At the PBEsol+DMFT level, rhombohedral F3H6MnO3 (space group R3m, rhombohedral) shows a highest long-lived on-site d-electron moment in the paramagnetic (PM) phase of 3.904 μB and a largest instantaneous d-shell magnetic moment of 3.960 μB. At the r²SCAN level, triclinic CaO4Ru (space group P-1, triclinic) (at 300 K) shows a grain-interior phonon thermal conductivity parallel to a at 100 nm grain size of 2.8 W/m·K, a b-axis κph within one 100 nm crystallite of 2.4 W/m·K and a κL ∥ c (within one 100 nm grain) of 2.9 W/m·K. At the r²SCAN level, LaSc2Ag2Sn2 (space group R-3m) shows a ρλ figure of merit along the worst transport axis of 29.2 ×10⁻¹⁶ Ω m². According to r²SCAN, MgAg5Ga6 (space group C2/m) has an Ag 4d partial density of states at the Fermi level per eV per Ag atom of 0.060, a Ga 4s partial density of states at the Fermi level per eV per Ga atom of 0.10 and a Ga 4p partial density of states at the Fermi level per eV per Ga atom of 0.35. According to r²SCAN, monoclinic AsO5ScSr (space group C2/c, monoclinic) has a square root of the per-axis mean-square displacement (MSD) of Sr at 0 K of 0.044 Å, a square root of the per-axis mean-square displacement (MSD) of Sc at 0 K of 0.043 Å, a square root of the per-axis mean-square displacement (MSD) of As at 0 K of 0.035 Å and a square root of the per-axis mean-square displacement (MSD) of O at 0 K of 0.060 Å. According to r2SCAN-L, rhombohedral AlAs4Ga4P (space group R3m, rhombohedral) has a direction-averaged hole mass mh (harmonic mean) of 0.165 mₑ. According to MACE-MPA-0 (machine-learned potential), orthorhombic GeIr4Si (space group Pmn2_1, orthorhombic) has a transverse elastic wave velocity in the polycrystal of 2.371 km s⁻¹ and a Debye temperature from elastic constants of 329.9 K. At the r2SCAN+rVV10 level, monoclinic C12H10Li2N4O10 (space group P2_1/m, monoclinic) shows a Vzz(Li) of -0.138 ×10²¹ V/m², an EFG asymmetry parameter η at the Li site of 0.72, an absolute value of the nuclear quadrupole coupling constant of lithium of 0.134 MHz and a highest-frequency Li NQR line of 0.072 MHz. At the r2SCAN with spin–orbit coupling level, p-type carriers in monoclinic CaSn2SrTe4 (space group P2/m, monoclinic) shows a thermopower at 900 K for a doping level of 1e+18 cm⁻³ of 535 uV/K, a thermopower at 900 K for a doping level of 1e+19 cm⁻³ of 344 uV/K, a thermopower at 900 K for a doping level of 1e+20 cm⁻³ of 187 uV/K and a thermopower at 900 K for a doping level of 1e+21 cm⁻³ of 85 uV/K. According to r2SCANh, hexagonal B8Ca23O24PtSb8 (space group P-6m2, hexagonal) has a calculated SOC-corrected band gap of 0.62 eV, a crystallographic density Dx of 3.68 g/cm³ and an E_compound − E_competing phases of 93 meV/atom. At the r²SCAN level, a neutral oxygen vacancy in hafnium zirconate (space group P2_1, monoclinic) (site 2a at 0.04 0.25 0.73, O-rich) shows a formation enthalpy of 6.37 eV. According to r²SCAN, trigonal C2Hf3In2Zr (space group P3m1, trigonal) (remark: metallic, and in good metals electrons carry most of the heat) has a κel at 300 K from the Wiedemann–Franz relation of 55 W/m·K, a B/G of 1.38, a longitudinal sound velocity vL of 5.10 km s⁻¹, a shear sound velocity of 3.10 km s⁻¹, a vm of 3.42 km s⁻¹, a TD of 390 K and a minimum lattice contribution to the thermal conductivity of 0.92 W/m·K. At the r2SCAN with spin–orbit coupling level, orthorhombic AsMn5 (space group Cmmm, orthorhombic) shows a magnetocrystalline anisotropy coefficient of 0.055 MJ/m³, a magnetic anisotropy ΔE of 0.0059 meV per magnetic atom and a spin-only saturation magnetization μ₀M_s of 0.40 T. According to r²SCAN, trigonal AmNp2O6 (space group P-3m1, trigonal) has an atomic volume of 13.2 Å³ per atom. According to r2SCAN+rVV10, rhombohedral Cl6FrI (space group R-3m, rhombohedral) has an in-plane (ab) hole effective mass of 2.0 mₑ and a hole effective mass along c of 0.89 mₑ. According to r2SCAN with spin–orbit coupling, SrScS2F (space group P4/mmm) has a valence-band spin splitting of 0.00 meV, a linear-in-k valence-band spin-splitting parameter of 0.00 eV Å, a spin splitting ΔCB of 0.00 meV and a conduction-band spin-splitting constant α of 0.00 eV Å. According to r2SCAN+rVV10, TlCoPaSe3 (space group Cmcm) has a Vzz(Tl) of 3.42 ×10²¹ V/m², an EFG asymmetry parameter η at the Tl site of 0.29, a Vzz(Co) of 4.93 ×10²¹ V/m², an EFG asymmetry parameter η at the Co site of 0.36, an absolute value of the nuclear quadrupole coupling constant of cobalt of 50.1 MHz and a highest-frequency Co NQR line of 10.6 MHz. At the rSCAN level, tetragonal Co2Ge2Pt (space group P4/mbm, tetragonal) (remark: doubtful: it includes the strain energy of another functional's geometry) shows a heat of formation of -0.07 eV/atom. At the r²SCAN level, orthorhombic Ga2La6Sn (space group Immm, orthorhombic) shows a calculated SOC-corrected band gap of 0.00 eV. At the HSE06 with spin–orbit coupling level, holes in ZrTe5 (space group Cm) shows a thermopower at 300 K for a doping level of 1e+18 cm⁻³ of 418 uV/K, a thermopower at 300 K for a doping level of 1e+19 cm⁻³ of 236 uV/K, a thermopower at 300 K for a doping level of 1e+20 cm⁻³ of 87 uV/K and a thermopower at 300 K for a doping level of 1e+21 cm⁻³ of 23 uV/K. At the r²SCAN level, tetragonal CuLa2Pt4Zn3 (space group P-4m2, tetragonal) shows an electron occupation of the 3d subshell per copper atom of 9.8, an EF-referenced center of mass of the occupied Cu 3d partial DOS of -2.69 eV, an electron occupation of the 3d subshell per zinc atom of 9.9 and an EF-referenced center of mass of the occupied Zn 3d partial DOS of -7.38 eV. According to r2SCAN with HSE06 band edges, a calcium vacancy in orthorhombic Ca7Ge3H3Li (space group Pnma, orthorhombic) (site 8d at 0.09 0.11 0.94) (remark: further charges may be stable) has a (-/2-) double acceptor level above the valence band of 0.24 eV and a (-/2-) double acceptor level below the conduction band of 1.00 eV. At the r2SCAN+U+rVV10 level, monoclinic Cl8Fe2KTl (space group C2/m, monoclinic) shows a net magnetic moment μ of 0.00 μ_B/atom. According to r2SCAN+rVV10, monoclinic CsK3Te6U2 (space group C2/m, monoclinic) has a net magnetic moment μ of 0.33 μ_B/atom.